Q: What does PET-MAD-S 1.6 (machine-learned potential) give for Y3ScPt4Ag4 (space group Cm)?
A: The conventional cell volume (24 atoms) is 473.9 Å³.

Q: What does PET-MAD-S 1.6 (machine-learned potential) give for ordered Ge1.5Sn1.5N4 (space group Imm2)?
A: The cell volume V (28 atoms) is 324.2 Å³ and the volume per atom is 11.58 Å³.

Q: What does r2SCAN meta-GGA give for CuAl (space group P21/m)?
A: The volume of the unit cell (Z = 4) is 108.4 Å³.

Task: estimate the r2SCAN+rVV10 result for Rb2KAg2Cl5 (space group Immm).
Answer: conventional cell volume 575.6 Å³ and number of atoms in the cell 20

Task: estimate the r2SCAN meta-GGA result for KZr2Ir2Pt2AlAs2 (space group R3m).
Answer: unit cell volume (hexagonal axes, 30 atoms) 615.9 Å³ and volume per atom 20.53 Å³

Q: What does DFT (PBEsol) give for Ti3C2 MXene (space group P63/mmc)?
A: The unit cell volume (Z = 2) is 120.0 Å³ and the volume per atom is 12.00 Å³.

Q: What does r2SCAN meta-GGA give for α-quartz SiO2 (space group P3121)?
A: The unit cell volume (Z = 3) is 113.6 Å³ and the volume per atom is 12.62 Å³.

Task: estimate the r2SCAN+rVV10 result for Tl2Ti4O9 (space group P-1).
Answer: unit-cell volume 412.2 Å³ and number of formula units Z 2

Q: What does r2SCAN+U give for NaNiIO6 (space group P312)?
A: The unit cell volume (9 atoms) is 109.4 Å³ and the volume per atom is 12.16 Å³.

Task: estimate the PET-OMAD-S (machine-learned potential) result for GeSiO4 (space group Pc).
Answer: cell volume V 181.6 Å³ and number of formula units Z 2

Q: What does r2SCAN meta-GGA give for TiBeH (space group P4/nmm)?
A: The volume of the conventional unit cell is 55.08 Å³ and the number of atoms in the cell is 6.

Q: What does r2SCAN+rVV10 give for FePd3Cu (space group Cmcm)?
A: The unit-cell volume (20 atoms) is 272.5 Å³.

Task: estimate the DFT (PBEsol) result for HgSO4 (space group Pmn21).
Answer: conventional cell volume (12 atoms) 154.2 Å³ and volume per atom 12.85 Å³

Q: What does PET-OMat-S (machine-learned potential) give for Mn8CoNi3Al4 (space group P-43m)?
A: The cell volume (16 atoms) is 191.5 Å³.

Task: estimate the r2SCAN+U result for A-site-ordered perovskite EuCu3Fe4O12.
Answer: volume of the unit cell (Z = 2) 403.6 Å³

Q: What does r2SCAN+D3 give for β-Ti3Au (space group Pm-3n)?
A: The conventional cell volume (8 atoms) is 129.0 Å³.